DFT results

* iridium cobalt silicide IrCoSi2 [P21, no. 4]: PET-OMat-S (machine-learned potential) volume of the unit cell (8 atoms) 98.52 Å³
* Sr2ZnPAs [P21/m, no. 11]: r2SCAN+D3(BJ) volume of the unit cell (Z = 2) 272.4 Å³
* Zr6Ag3AlIn2 intermetallic [Cmmm, no. 65]: r2SCAN volume of the unit cell (24 atoms) 488.2 Å³
* silver cadmium gallium telluride AgCd2GaTe4 [I-4, no. 82]: r2SCAN+rVV10 volume of the unit cell 517.3 Å³, number of atoms in the cell 16